DFT results

tetragonal SrIn$_{2}$ (I4$_{1}$/amd) was studied in BLYP, where its volume of the unit cell equals 424.1 Å³ and its number of atoms in the cell equals 12.

SrH2CdO2Cl2 (P3m1) was studied in TPSS, where its volume of the unit cell equals 136.8 Å³, its number of atoms in the cell equals 8 and its volume per atom equals 17.10 Å³.

tetragonal scandium oxyiodide (P4/nmm) was studied in r2SCAN+D4, where its volume of the unit cell equals 126.4 Å³ and its number of formula units Z equals 2.

α-nickel sulphide (P6$_{3}$/mmc) was studied in r²SCAN, where its volume of the unit cell equals 56.16 Å³ and its number of formula units Z equals 2.

Within PBEsol, scheelite-type BaWO4 (I41/a) is found to have a volume of the unit cell (Z = 4) of 397.4 Å³ and a volume per atom of 16.56 Å³.

Within r²SCAN, orthorhombic KBC$_{4}$O$_{8}$ (Cmcm) is found to have a volume of the unit cell (Z = 4) of 740.3 Å³.

Within r²SCAN, orthorhombic PaRu (Cmcm) is found to have a volume of the unit cell of 165.0 Å³ and a number of formula units Z of 4.

trigonal Pb$_{3}$SeTe$_{2}$ (P$\bar{3}$m1) was studied in HSE06, where its volume of the unit cell equals 196.6 Å³ and its number of formula units Z equals 1.

Within PBE, orthorhombic HfTaSi (Amm2) is found to have a volume of the unit cell (12 atoms) of 210.9 Å³.

orthorhombic Be$_{2}$ZnH$_{6}$ (C222) was studied in r²SCAN, where its volume of the unit cell equals 179.3 Å³, its number of atoms in the cell equals 18 and its volume per atom equals 9.961 Å³.

orthorhombic SnPb$_{2}$SiO$_{8}$ (Immm) was studied in PBEsol, where its volume of the unit cell equals 287.6 Å³, its number of formula units Z equals 2 and its volume per atom equals 11.98 Å³.

YGaP2 (P-4m2) was studied in PET-OMAD-S+D3(BJ) (machine-learned potential), where its volume of the unit cell (Z = 1) equals 97.34 Å³.